Task: estimate the r2SCAN meta-GGA result for HfNbGeC (P-3m1).
Answer: volume-normalised absorption cross-section of a small spherical particle in water over 400–700 nm 13 μm²/μm³ and volume-normalised absorption cross-section of a small spherical particle in water over 700–1350 nm 5.8 μm²/μm³